Computed values

Rb2AlH2F3 [Cmmm, #65] | DFT (r2SCAN) | c-axis hole effective mass 1.8 m_0 | effective hole mass parallel to b 5.1 m_0 | m_h* (∥ a) 6.2 m_0
GeSbTe3 [R3m, #160], 2D slab, 1-layer slab | rVV10 | energy of cleavage 0.48 J/m²
yttrium aluminum fluoride YAlF6 [Fm-3m, #225], (001) in-plane biaxial strain of -1.5% | DFT (r2SCAN) (remark: without LO-TO splitting) | maximum zone-center phonon frequency (no LO-TO splitting) 692 1/cm
thallium chromium vanadium selenide Tl2CrV2Se6 [C2/m, #12] | DFT (r2SCAN) | DOS at E_F with SOC 0.27 per eV per atom
Nb2Pd4InGa intermetallic [Pmmm, #47] | r²SCAN+SOC | N(E) within ~0.4 eV of E_F 0.617 states/eV per atom
HfGeO4 [P21212, #18] | DFT (PBEsol) | formation energy per atom -2.64 eV per atom
platinum sulfide Pt2S3 [R-3m, #166] | HSE06 + spin-orbit coupling | Seebeck tensor component S_aa at 300 K without doping 5 μV K⁻¹ | Seebeck tensor component S_aa at 600 K without doping 10 μV K⁻¹ | Seebeck tensor component S_aa at 900 K without doping 15 μV K⁻¹
amorphous Al57Si23Mg20 oxide | r²SCAN+rVV10 (remark: a learned potential made the glass) | isochoric specific heat capacity from harmonic phonons at 500 K 1.02 J/g·K | isochoric specific heat capacity from harmonic phonons at 600 K 1.07 J/g·K